Simulation summary

With r2SCAN, we obtain for HfRhAgSn (F-43m, #216) a cell volume V of 285.7 Å³ and a number of formula units Z of 4.